DFT results

## MnPtSbO6 (space group No. 15)
hybrid DFT (HSE06) results
theoretical minimum direct energy gap: 1.58 eV
bandgap calculated with spin–orbit coupling (SOC): 1.45 eV

## Mg5Ga5Al2 (space group No. 12)
DFT (r2SCAN) results
elastic stiffness constant C46: 2.2 GPa

## EuCrO4 (space group No. 141)
DFT (r2SCAN) results
root mean square atomic displacement (Eu, ∥ c, 298 K): 0.074 Å
rms thermal displacement of Eu atoms normal to the c axis at 298 K: 0.087 Å
root mean square atomic displacement (Cr, ∥ c, 298 K): 0.065 Å
rms thermal displacement of Cr atoms normal to the c axis at 298 K: 0.083 Å
root mean square atomic displacement (O, ∥ c, 298 K): 0.095 Å
rms thermal displacement of O atoms normal to the c axis at 298 K: 0.115 Å

## Mg3Zr12Ti (space group No. 123)
DFT (r2SCAN) results
ρλ along the worst axis: 29.1 ×10⁻¹⁶ Ω m²

## C3I6 (space group No. 2)
SOGGA results
conduction-band effective mass: 0.94 m₀

## Pb4S3Se (space group P21/m)
DFT (r2SCAN) results
remark: doubtful
conduction-band effective mass: 0.17 m₀

## sodium magnesium hydride (space group No. 62), p-type carriers
HSE06 with spin–orbit coupling results
maximum S²σ/τ at 300 K: 14 ×10¹⁰ W/(m K² s)
maximum S²σ/τ at 600 K: 38 ×10¹⁰ W/(m K² s)
maximum S²σ/τ at 900 K: 60 ×10¹⁰ W/(m K² s)

## Ca2NiPd3Ge4 (space group No. 115)
DFT (r2SCAN) results
modulus of rigidity: 27.5 GPa
modulus of elasticity: 75.5 GPa
Poisson's ratio σ: 0.37
density: 6.81 g/cc
bulk modulus (K): 98.7 GPa
universal elastic anisotropy index: 0.72

## CuAsO4 (space group No. 12), As-on-Cu antisite
r2SCAN+rVV10 with HSE06 band edges results
remark: further charges may be stable
free-to-bound emission linewidth at 300 K (hole capture in charge state +1): 0.48 eV

## Ca5Mg2In (space group No. 55)
DFT (r2SCAN) results
ratio of absorption cross-section to particle volume for a small sphere suspended in water at wavelengths of 400 to 700 nm: 47 μm²/μm³
ratio of absorption cross-section to particle volume for a small sphere suspended in water at wavelengths of 700 to 1350 nm: 5.1 μm²/μm³

## W3Mo3Rh2 (space group No. 115)
DFT-PBEsol results
incompressibility: 296 GPa

## BaSrSn (space group No. 62), electron carriers
HSE06 with spin–orbit coupling results
maximum S²σ/τ at 300 K: 6.2 ×10¹⁰ W/(m K² s)
maximum S²σ/τ at 600 K: 18 ×10¹⁰ W/(m K² s)
maximum S²σ/τ at 900 K: 31 ×10¹⁰ W/(m K² s)